Computed values

Zn2Ga2SbAsTe2 in Pm / r²SCAN+rVV10 / unit-cell volume (8 atoms) 213.8 Å³ / volume per atom 26.73 Å³
ZnRhBa₂ in P6₃/mmc, no. 194 / r²SCAN+rVV10 / unit cell volume 289.1 Å³ / number of atoms in the cell 8 / volume per atom 36.14 Å³
SnCeNa₂Br₈ in P2/m, no. 10 / r²SCAN+rVV10 / cell volume (12 atoms) 387.1 Å³ / volume per atom 32.26 Å³
hexagonal ZrO in P-62m / DFT-PBEsol / volume of the conventional unit cell (6 atoms) 75.51 Å³
Cu₂LaRbF₈ in I422, no. 97 / r²SCAN+U / unit cell volume (Z = 2) 372.0 Å³
AlNb₃ in Cmcm, no. 63 / DFT-r2SCAN / conventional cell volume 279.2 Å³ / number of formula units Z 4
Ba2HfOS3 in Immm / DFT-r2SCAN / cell volume V (14 atoms) 339.5 Å³
AgK₅O₂Te in P4/mmm, no. 123 / DFT-HSE06 / unit-cell volume (Z = 1) 273.0 Å³ / volume per atom 30.33 Å³
CdCaO₂ in P4/mmm, no. 123 / WC / unit cell volume (4 atoms) 57.31 Å³
TiNi austenite / DFT-PBEsol / volume of the conventional unit cell (2 atoms) 26.16 Å³
AgCuAlGaTe4 in I-4 / SCAN / unit cell volume (16 atoms) 455.9 Å³ / volume per atom 28.49 Å³
Y2Mn2CoCuGe4 in C222 / DFT-r2SCAN / cell volume (20 atoms) 341.6 Å³
Ag2PbAsI in P3m1 / DFT (LDA) / cell volume V (Z = 1) 128.4 Å³
MgGeN₂ in P3m1, no. 156 / DFT-PBEsol / unit cell volume (4 atoms) 48.12 Å³
AuZnF₃ in Pmma, no. 51 / DFT-r2SCAN / unit cell volume (10 atoms) 148.1 Å³
CdCaF₄ in R-3m, no. 166 / DFT-r2SCAN / volume of the unit cell (hexagonal axes, 36 atoms) 475.9 Å³
Hf2ZrN in Immm / DFT-PBEsol / volume of the unit cell (Z = 2) 137.6 Å³
GaTiCu₂ in Fm-3m, no. 225 / DFT-r2SCAN / unit cell volume (16 atoms) 211.8 Å³
VFeLaCaO₆ in Pc, no. 7 / r²SCAN+U / conventional cell volume 230.8 Å³ / number of formula units Z 2
MoCa₃O₆ in P2₁/c, no. 14 / r²SCAN+rVV10 / unit cell volume (Z = 2) 252.6 Å³ / volume per atom 12.63 Å³
GaTi₃ in Pmmn, no. 59 / CHGNet 0.3.0 (machine-learned potential) / unit-cell volume 131.1 Å³ / number of formula units Z 2 / volume per atom 16.38 Å³
ordered CdSe₀.₇₅Te₀.₂₅ in Cm, no. 8 / DFT-PBEsol / volume of the unit cell (16 atoms) 482.7 Å³
Rb₃HBrCl in P2₁/m, no. 11 / r²SCAN+rVV10 / unit-cell volume 408.4 Å³ / number of atoms in the cell 12
As₂Te in P-3m1, no. 164 / r²SCAN+D4 / unit cell volume (9 atoms) 225.8 Å³